{"compound": "VW3S3Se5", "space_group": "P3m1", "method": "r²SCAN+D3(BJ)", "remark": "another spin order may be lower", "net moment per formula unit [μB]": 0.98}
{"compound": "FeGaI6", "space_group": "Cm", "method": "PBEsol0", "remark": "another spin order may be lower", "net moment per formula unit [μB]": 5.00}
{"compound": "CaPb2Te3", "space_group": "R-3c", "method": "r²SCAN+rVV10", "net moment per formula unit [μB]": 0.00}
{"compound": "In2(CN2)3", "space_group": "R-3c", "method": "r²SCAN+rVV10", "net moment per formula unit [μB]": 0.00}